First-principles data

CdGe₃Li₂P₄S₄Zn₂ (P4̄)
functional: DFT-HSE06
cell volume V (Z = 1): 331.4 Å³

NbPt₃ (I4/mmm)
functional: DFT-PBEsol
cell volume: 123.0 Å³
number of atoms in the cell: 8

PrPt (Pnma)
functional: vdW-DF2
unit cell volume: 217.8 Å³
number of formula units Z: 4

BSe₄Y₅ (I4/m)
functional: DFT-r2SCAN
unit-cell volume: 465.2 Å³
number of formula units Z: 2

4H-Ag (P6₃/mmc)
functional: EAM (force field)
conventional cell volume: 68.64 Å³
number of atoms in the cell: 4
volume per atom: 17.16 Å³

Ac₅GaTe₈ (I4̄)
functional: r2SCAN+rVV10
conventional cell volume: 981.7 Å³
number of formula units Z: 2
volume per atom: 35.06 Å³

BiO₆TiW (R3)
functional: DFT-r2SCAN
cell volume (hexagonal axes, 27 atoms): 349.4 Å³
volume per atom: 12.94 Å³

Ti3W2Si3C (P63/mcm)
functional: DFT-r2SCAN
volume of the conventional unit cell: 243.9 Å³
number of formula units Z: 2

Cu₂OsTeTi₈ (P2/c)
functional: HSE06+D3
volume of the unit cell (Z = 2): 361.4 Å³

Ca2ScNbO6 (P4/mmm)
functional: DFT-PBE
unit cell volume (Z = 1): 131.4 Å³

B1 LaSe
functional: DFT-PBEsol
volume of the conventional unit cell: 218.1 Å³
number of formula units Z: 4

pyrochlore Hg₂Nb₂O₇
functional: DFT-HSE06
unit cell volume: 1142 Å³
number of formula units Z: 8

N₈SiZr₅ (R3̄m)
functional: DFT-PBE
volume of the conventional unit cell (hexagonal axes): 540.8 Å³
number of formula units Z: 3

MgO₆Sc₂Sn (R3)
functional: DFT (LDA)
volume of the unit cell (hexagonal axes): 334.3 Å³
number of atoms in the cell: 30

bcc Ga (Im3̄m)
functional: DFT-r2SCAN
unit cell volume: 36.26 Å³
number of atoms in the cell: 2

Au₅Ga₂Pb₂ (C2/m)
functional: PET-MAD-S 1.6 (machine-learned potential)
volume of the unit cell: 386.6 Å³
number of formula units Z: 2
volume per atom: 21.48 Å³

LaNaTe₂ (R3̄m)
functional: DFT-r2SCAN
volume of the unit cell (hexagonal axes, 12 atoms): 419.0 Å³

Ag₄₈PbS₂₃ (Amm2)
functional: r2SCANh
cell volume: 3008 Å³
number of formula units Z: 2

Au2O3 (Fdd2)
functional: DFT-r2SCAN
cell volume V: 530.0 Å³
number of formula units Z: 8

BiBr₅CdClIn (P1)
functional: PET-OMAD-S (machine-learned potential)
unit cell volume (9 atoms): 307.1 Å³

ClITl₂ (R3̄m)
functional: DFT-PBEsol
unit cell volume (hexagonal axes): 434.1 Å³
number of formula units Z: 3

Bi₃Se₄ (R3̄m)
functional: r2SCAN+rVV10
unit-cell volume (hexagonal axes): 610.7 Å³
number of formula units Z: 3

MnO (I4̄m2)
functional: r2SCAN+rVV10
volume of the unit cell (4 atoms): 50.40 Å³

ZnGeS3 (R-3)
functional: DFT (LDA)
remark: doubtful: it relaxed to a cell whose proportions differ from the given one's by over 8%
conventional cell volume (hexagonal axes, Z = 6): 541.0 Å³